Simulation summary

Al₄SiO₈ (C2/m, #12), Si-site vacancy
functional: r2SCAN with HSE06 band edges
remark: further charges may be stable
(3-/4-) defect level above the top of the valence band: 4.34 eV
(3-/4-) defect level below the bottom of the conduction band: 2.29 eV

C₁₆H₁₅NO₃S₂ (P1̄, #2), F dopant on an O site, 2i site, fractional coordinates 0.31, 0.59, 0.28, in equilibrium with the competing phases the host would decompose into
functional: r2SCAN+rVV10 with HSE06 band edges
formation energy (charge +1, Fermi level at VBM): 2.02 eV
formation energy (charge 0, Fermi level at VBM): 2.48 eV
formation energy (charge -1, Fermi level at VBM): 3.35 eV

intermetallic LaZr₂Pd₉ (P4/mmm, #123)
functional: r2SCAN
bulk modulus: 157 GPa

Zr₂NbC₂ (zirconium niobium carbide) (C2/m, #12)
functional: r2SCAN
remark: metallic, and in good metals electrons carry most of the heat
K/μ: 1.78
longitudinal speed of sound: 6.92 km s⁻¹
transverse acoustic velocity: 3.93 km s⁻¹
average sound velocity: 4.37 km s⁻¹
θD: 529 K
minimum lattice thermal conductivity κ_min: 1.4 W/m-K

CaSnSb (P4/nmm)
functional: r2SCAN+rVV10
bulk modulus: 38 GPa

Cs2Sn2ICl5 (Amm2)
functional: HSE06
calculated Eg (direct): 1.55 eV
calculated band gap with SOC: 1.35 eV
calculated lowest direct energy gap with spin–orbit effects: 1.38 eV

Ti6NbIn5 (Cmmm)
functional: r2SCAN
In 5p orbital occupancy per atom: 2.5
DOS-weighted average of E − EF over occupied In 5p states: -2.88 eV

In2AlGaS4 (C2)
functional: r2SCAN
volume: 25 Å3/atom

BaAu2P4 (I4/mmm)
functional: HSE06
calculated energy gap: 0.0 eV

intermetallic MnNiRh₆ (P4/mmm, #123)
functional: r2SCAN
E_f: -0.1 eV atom⁻¹

intermetallic TaNb₂MoW₁₂ (Fmmm, #69)
functional: r2SCAN
DOS within ~0.4 eV of EF: 0.400 states/eV per atom

TmIn₃ (111) on a GeSb₂Te₄ (0001) substrate
functional: r2SCAN+rVV10
remark: this method failed a lab check: work of separation
work of separation (WoS): 0.57 J/m²